DFT results

With r2SCAN+rVV10, we obtain for TlPbGeTe3 (P21/m) a mean energy of the filled tellurium 5p states measured from the Fermi level of -2.55 eV.
Calculations on Rb4LiCe3Se8 (R-3m, rhombohedral) with r2SCAN+rVV10 yield a mean energy of the filled selenium 4p states measured from the Fermi level of -1.94 eV.
With r2SCAN+rVV10, we obtain for HfVTe4 (P2/m) a mean energy of the filled tellurium 5p states measured from the Fermi level of -2.51 eV.
With DFT-r2SCAN, we obtain for LaMnRuAs2 (I-4m2) a mean energy of the filled ruthenium 4d states measured from the Fermi level of -2.64 eV, a n(As 4s) per atom summed over filled states of 1.5, a mean energy of the filled arsenic 4s states measured from the Fermi level of -11.90 eV, a n(As 4p) per atom summed over filled states of 3.6 and a mean energy of the filled arsenic 4p states measured from the Fermi level of -4.10 eV.
Calculations on YbPd2SiP (I4mm) with DFT-r2SCAN yield a mean energy of the filled silicon 3p states measured from the Fermi level of -4.14 eV, a n(P 3p) per atom summed over filled states of 3.7 and a mean energy of the filled phosphorus 3p states measured from the Fermi level of -4.36 eV.
With r2SCAN+rVV10, we obtain for RbPa3S6 (P21/m, monoclinic) a mean energy of the filled sulfur 3p states measured from the Fermi level of -4.11 eV.
With DFT-r2SCAN, we obtain for Zr2SnGeTe2 (P-4m2, tetragonal) a mean energy of the filled germanium 4s states measured from the Fermi level of -8.86 eV, a n(Ge 4p) per atom summed over filled states of 2.9, a mean energy of the filled germanium 4p states measured from the Fermi level of -3.39 eV, a n(Te 5s) per atom summed over filled states of 1.7, a mean energy of the filled tellurium 5s states measured from the Fermi level of -12.20 eV and a n(Te 5p) per atom summed over filled states of 4.3.
With DFT-r2SCAN, we obtain for Sc2SnC (R-3m, rhombohedral) a mean energy of the filled carbon 2p states measured from the Fermi level of -2.20 eV.
Calculations on TlAg2InSe4 (I-4, tetragonal) with r2SCAN+rVV10 yield a mean energy of the filled indium 5s states measured from the Fermi level of -6.34 eV, a n(In 5p) per atom summed over filled states of 1.6, a n(Se 4p) per atom summed over filled states of 4.6 and a mean energy of the filled selenium 4p states measured from the Fermi level of -2.82 eV.
With r2SCAN+rVV10, we obtain for CrSnTe3 (P21/m) a mean energy of the filled tellurium 5s states measured from the Fermi level of -11.06 eV, a n(Te 5p) per atom summed over filled states of 4.3 and a mean energy of the filled tellurium 5p states measured from the Fermi level of -2.56 eV.
Calculations on Ag2Nb3AsS6 (Amm2) with DFT-r2SCAN yield a mean energy of the filled arsenic 4p states measured from the Fermi level of -2.12 eV, a n(S 3p) per atom summed over filled states of 4.4 and a mean energy of the filled sulfur 3p states measured from the Fermi level of -3.73 eV.
Calculations on TlCuZrTe2S (Cmcm, orthorhombic) with r2SCAN+rVV10 yield a mean energy of the filled sulfur 3p states measured from the Fermi level of -4.10 eV.
Calculations on Cr2GeVTe6 (R3) with r2SCAN+rVV10 yield a mean energy of the filled vanadium 3d states measured from the Fermi level of -1.58 eV, a n(Te 5s) per atom summed over filled states of 1.8, a mean energy of the filled tellurium 5s states measured from the Fermi level of -11.31 eV, a n(Te 5p) per atom summed over filled states of 4.4 and a mean energy of the filled tellurium 5p states measured from the Fermi level of -2.83 eV.
With r2SCAN+rVV10, we obtain for Ba4GaBi8 (Pmm2) a mean energy of the filled bismuth 6s states measured from the Fermi level of -10.68 eV, a n(Bi 6p) per atom summed over filled states of 3.7 and a mean energy of the filled bismuth 6p states measured from the Fermi level of -2.21 eV.
Calculations on Ni3InSnSe2 (R-3m, rhombohedral) with DFT-r2SCAN yield a mean energy of the filled tin 5s states measured from the Fermi level of -7.48 eV, a n(Sn 5p) per atom summed over filled states of 2.5, a mean energy of the filled tin 5p states measured from the Fermi level of -3.92 eV, a n(Se 4p) per atom summed over filled states of 4.4 and a mean energy of the filled selenium 4p states measured from the Fermi level of -4.56 eV.
With r2SCAN+rVV10, we obtain for Ba2InGeSe5 (Cmc21, orthorhombic) a mean energy of the filled germanium 4s states measured from the Fermi level of -7.48 eV, a n(Ge 4p) per atom summed over filled states of 2.0, a n(Se 4p) per atom summed over filled states of 4.8 and a mean energy of the filled selenium 4p states measured from the Fermi level of -2.12 eV.